First-principles data

We ran r²SCAN on Sc<sub>6</sub>Zr<sub>2</sub>HC<sub>6</sub>O [Fm-3m, No. 225] (spin-orbit: if heavy) and found that its r2SCAN logarithmically averaged phonon energy ħω_log, with the spin-orbit coupling correction if any is 46.0 meV and its λ⟨ω²⟩ (r2SCAN, with any SOC correction) is 601 meV².